formula	space group	theory	remark	net moment [μB/formula unit]
CsMnO₄	Pnma, No. 62	r²SCAN+rVV10	-	0.00
MnFe₄	I4/mmm, No. 139	DFT-PBE	doubtful; another spin order may be lower	6.72
KNi5Ge3	P4/mmm	DFT (r2SCAN)	-	0.00
K6Mn7Sb3O18	P-1	r²SCAN+U	-	0.00
Y2Ni2In	P4/mbm	DFT (r2SCAN)	-	0.00
Cd₂Ru₂O₇	Fd3̄m, No. 227	DFT (r2SCAN)	-	0.00
YIrGa	Pnma, No. 62	DFT (r2SCAN)	-	0.00
Fe₂Co₃Pt	Cmmm, No. 65	DFT-PBE	another spin order may be lower	11.06
K₄Hg₃MoS₈	P2, No. 3	r²SCAN+rVV10	-	0.00
Cs₂InAlCl₆	Fm3̄m, No. 225	r²SCAN+rVV10	-	0.00
CaSnBr₄	C2/m, No. 12	rev-vdW-DF2	-	0.00
BPO₄	Cc, No. 9	hybrid DFT (HSE06)	-	0.00
Sr₂BiCl	R3̄m, No. 166	r²SCAN+rVV10	-	0.00
WO₂Cl₂·H₂O	Pmn2₁, No. 31	DFT (r2SCAN)	-	0.00
KMo₂F₇	Fm3̄m, No. 225	hybrid DFT (HSE06)	-	0.00
RbLiP2S6	C2	DFT (r2SCAN)	-	0.00